Calculated properties

- Ti$_2$Ni$_2$IrPdAl$_2$ (P$\bar{4}$m2, #115): r2SCAN meta-GGA energy above hull 29 meV/atom, cohesive energy 5.39 eV/atom, states at Fermi level 0.68 per eV per atom, unenhanced Sommerfeld coefficient 12.80 mJ/(mol K²), density 8.59 g/cm³, formation energy with spin-orbit coupling -0.756 eV/atom
- Ca$_2$PdZn$_4$Ga$_3$ intermetallic (P$\bar{4}$m2, #115): r2SCAN meta-GGA energy above hull 52 meV/atom, cohesive energy 2.70 eV/atom, states at Fermi level 0.36 per eV per atom, unenhanced Sommerfeld coefficient 8.5 mJ/(mol K²), density 5.82 g/cm³